DFT results

Compound & Symmetry & Method & Result \\
\hline
HgMg$_{3}$Se$_{4}$ & P$\bar{4}$3m, no. 215 & mBEEF & cell volume 215.5 Å³; number of formula units Z 1 \\
NaLa2TlSe4 & P2/m & PET-OMat-S (machine-learned potential) & cell volume 249.8 Å³; number of formula units Z 1 \\
cubic Sr2Si & Fm-3m & r²SCAN & cell volume (12 atoms) 444.0 Å³ \\
PdRuZrSi$_{2}$ & I$\bar{4}$m2, no. 119 & HSE06 & cell volume 153.1 Å³; number of atoms in the cell 10; volume per atom 15.31 Å³ \\
FeS & P4/nmm, no. 129 & rev-vdW-DF2 & cell volume 63.42 Å³; number of atoms in the cell 4; volume per atom 15.86 Å³ \\
AlIn$_{4}$P$_{4}$Sb & Imm2, no. 44 & r²SCAN & cell volume 524.3 Å³; number of formula units Z 2 \\
NiPO4 & I41md & r²SCAN & cell volume 204.2 Å³; number of formula units Z 4 \\
SrAg4Si2 & Cmmm & r²SCAN & cell volume 271.6 Å³; number of atoms in the cell 14 \\
Fe$_{5}$Si & P$\bar{3}$m1, no. 164 & PBEsol & cell volume 64.23 Å³; number of atoms in the cell 6; volume per atom 10.70 Å³ \\
Ir$_{3}$PtGe$_{2}$ & P$\bar{6}$m2, no. 187 & PBEsol & cell volume (Z = 1) 86.56 Å³; volume per atom 14.43 Å³ \\
TiNaSe$_{4}$ & P2$_{1}$/c, no. 14 & r2SCAN+D3(BJ) & cell volume (48 atoms) 1140 Å³ \\
CrTiC$_{2}$ & R$\bar{3}$m, no. 166 & PBEsol & cell volume (hexagonal axes) 107.3 Å³; number of formula units Z 3; volume per atom 8.939 Å³ \\